Crystal & Symmetry & System & Method & Wavenumber of the lowest-lying optical phonon at the Brillouin zone centre (negative if imaginary) [cm^-1] \\
\hline
InSiS$_{3}$ & P$\bar{3}$1m & (0001) biaxial strain, ε = -1% & PET-MAD-S 1.6+D3(BJ) (machine-learned potential) & 61.06 \\